Calculated properties

With PBEsol, we obtain for A15 Nb$_{3}$Te a density of states within about 0.2 eV of the Fermi level of 0.560 states/eV per atom.
With r²SCAN+rVV10, we obtain for C$_{12}$H$_{12}$IN$_{3}$O [P$\bar{1}$, no. 2] a field gradient Vzz (O) of -15.6 ×10²¹ V/m², a field gradient's asymmetry (O) of 0.04, a quadrupole coupling size (O) of 9.68 MHz, a highest NQR line (O) of 2.90 MHz, a field gradient Vzz (I) of 116 ×10²¹ V/m² and a field gradient's asymmetry (I) of 0.00.
With r2SCAN, we obtain for neutral V$_\text{Al}$ (7-fold site) in Al$_{3}$Fe$_{2}$Ca [Cmcm, no. 63] (24-atom supercell, referenced to the pure elements) a formation energy of 2.38 eV.
With PBEsol, we obtain for TiSiC$_{2}$ [P$\bar{4}$m2, no. 115] (at a pressure of 1.5 GPa) a theoretical smallest direct gap of 0.358 eV.
With r²SCAN+U, we obtain for lithium copper pyrophosphate [C2/c, no. 15] a volume of 12.2 Å³ per atom.
Calculations on Sb$_{8}$S$_{3}$ [R$\bar{3}$m, no. 166] with r²SCAN+rVV10 yield a shear modulus of 23 GPa and a Young's modulus of 57 GPa.
Calculations on AlScSr$_{2}$S$_{5}$ [Cmc2$_{1}$, no. 36] (temp. 600 K) with r2SCAN yield a lattice thermal conductivity within one 100 nm grain (a) of 2.0 W/(m K), a lattice thermal conductivity within one 100 nm grain (b) of 0.65 W/(m K) and a lattice thermal conductivity within one 100 nm grain (c) of 0.73 W/(m K).
Calculations on the (100) face of B2 RhYb (top layer half a plane of Rh, then Yb) with r2SCAN yield a tensile surface stress averaged over directions of -1.1 N/m.
With HSE06 + spin-orbit coupling, we obtain for p-type conduction in NbTa$_{2}$O$_{7}$F [Cmmm, no. 65] a Seebeck coefficient at 900 K (doping 1e+18 per cm³) of 795 μV/K, a Seebeck coefficient at 900 K (doping 1e+19 per cm³) of 597 μV/K, a Seebeck coefficient at 900 K (doping 1e+20 per cm³) of 399 μV/K and a Seebeck coefficient at 900 K (doping 1e+21 per cm³) of 206 μV/K.
With r²SCAN+rVV10, we obtain for ε-GaSe(0001) on γ-AgI(110) a work of separation of 0.153 J/m², a shortest distance across of 3.77 Å and an interface dipole of 0.0272 eV.
With r²SCAN+rVV10, we obtain for Ca(N$_{3}$)$_{2}$·2H$_{2}$O [P2$_{1}$/c, no. 14] a field gradient Vzz (Ca) of 1.62 ×10²¹ V/m², a field gradient's asymmetry (Ca) of 0.17, a quadrupole coupling size (Ca) of 1.60 MHz and a highest NQR line (Ca) of 0.342 MHz.
Calculations on Au$_{2}$SrGe$_{2}$ [I4/mmm, no. 139] with r2SCAN yield a reflectance (450 nm) of 52 %, a reflectance (550 nm) of 46 %, a reflectance (633 nm) of 43 % and a reflectance (650 nm) of 43 %.